wurtzite BeO (P63mc, hexagonal) by RPA@r²SCAN -> total energy with respect to the P42/mnm structure -21.36 meV per atom